La3Sb2Te (P-3m1)
functional: DFT-LDA
volume of the unit cell (Z = 1): 197.0 Å³

Mg-Rh-Ni compound Mg4Rh3Ni (R-3m)
functional: HSEsol
volume of the unit cell (hexagonal axes): 337.7 Å³
number of formula units Z: 3

Ti2HfCN2 (Imm2)
functional: r²SCAN
volume of the unit cell (12 atoms): 126.1 Å³

orthorhombic LaTiO3 (Pnma)
functional: GGA-PBEsol
volume of the unit cell (Z = 4): 241.1 Å³

Bi4SnSe4 (bismuth tin selenide) (C2/m)
functional: GGA-PBEsol
volume of the unit cell: 558.3 Å³
number of formula units Z: 2
volume per atom: 31.02 Å³

MgCdHg3O5 (P1)
functional: GGA-PBEsol
volume of the unit cell: 156.4 Å³
number of formula units Z: 1

Ti-Ag-Al compound TiAg6Al5 (Cmmm)
functional: r²SCAN
volume of the unit cell (24 atoms): 394.9 Å³

ScTlSe2 (scandium thallium selenide) (P6_3/mmc)
functional: r²SCAN
volume of the unit cell: 209.2 Å³
number of formula units Z: 2

Ga2InO3N (R3m)
functional: HSE
volume of the unit cell (hexagonal axes): 241.3 Å³
number of atoms in the cell: 21

fluorite-type Sn2Pt
functional: LAK
volume of the unit cell: 281.2 Å³
number of atoms in the cell: 12

AlGeO3 (P-31m)
functional: optPBE-vdW
volume of the unit cell: 120.5 Å³
number of formula units Z: 2
volume per atom: 12.05 Å³

BaPdP2 (barium palladium phosphide) (Amm2)
functional: r²SCAN+rVV10
volume of the unit cell: 195.8 Å³
number of formula units Z: 2

Au2C2N2TeSe (P3m1)
functional: GGA-PBEsol
volume of the unit cell: 406.6 Å³
number of atoms in the cell: 16

Hf2Mo2C3 (hafnium molybdenum carbide) (R-3m)
functional: r²SCAN
volume of the unit cell (hexagonal axes): 260.8 Å³
number of atoms in the cell: 21

ilmenite-type SnZnO3 (R-3)
functional: optB88-vdW
volume of the unit cell (hexagonal axes, 30 atoms): 358.6 Å³

NbN (niobium nitride) (Pm-3m)
functional: SOGGA
volume of the unit cell: 74.49 Å³
number of atoms in the cell: 6

Ti-Cu compound Ti3Cu4 (I4/mmm)
functional: r²SCAN+rVV10
volume of the unit cell: 189.9 Å³
number of formula units Z: 2

ZnCo2Se4 (zinc cobalt selenide) (Fd-3m)
functional: r²SCAN
volume of the unit cell (Z = 8): 1035 Å³

Al17Li17As4Se8S20 (P-42m)
functional: r²SCAN
volume of the unit cell: 1360 Å³
number of formula units Z: 1

Tl2Sr3O6 (Pbam)
functional: r²SCAN
volume of the unit cell: 704.4 Å³
number of atoms in the cell: 44

CaAl2Si2 (calcium aluminum silicide) (P-3m1)
functional: MACE-MPA-0 (machine-learned potential)
volume of the unit cell (5 atoms): 104.8 Å³
volume per atom: 20.97 Å³

GeTcO3 (R-3)
functional: r²SCAN
volume of the unit cell (hexagonal axes): 430.8 Å³
number of formula units Z: 6
volume per atom: 14.36 Å³

zinc-blende GaAs
functional: GFN1-xTB (tight binding)
volume of the unit cell (Z = 4): 192.5 Å³

Mn-Ag-Ga compound Mn2Ag5Ga (P2/m)
functional: GGA-PBEsol
volume of the unit cell (16 atoms): 255.4 Å³

Ti2Se (titanium selenide) (P6_3/mmc)
functional: mBEEF
volume of the unit cell (6 atoms): 104.0 Å³

Ba2PbO4 (Pbam)
functional: GGA-PBE
volume of the unit cell (Z = 2): 257.4 Å³

CPb3 (P-4m2)
functional: GGA-PBE
volume of the unit cell: 116.0 Å³
number of atoms in the cell: 4

Sr2RhAuC (strontium rhodium gold carbide) (P4/mmm)
functional: HISS+SOC
volume of the unit cell: 115.4 Å³
number of formula units Z: 1
volume per atom: 23.08 Å³

HfZrGe2 (Pmc21)
functional: PET-OMAD-S (machine-learned potential)
volume of the unit cell: 144.7 Å³
number of formula units Z: 2
volume per atom: 18.09 Å³

RaBiO3 (I4/m)
functional: r²SCAN
volume of the unit cell: 342.0 Å³
number of formula units Z: 4

TlBiTe2 (thallium bismuth telluride) (R-3m)
functional: r²SCAN
volume of the unit cell (hexagonal axes, 12 atoms): 428.1 Å³
volume per atom: 35.67 Å³

AgBGeO4 (I-4)
functional: r²SCAN
volume of the unit cell (Z = 2): 167.6 Å³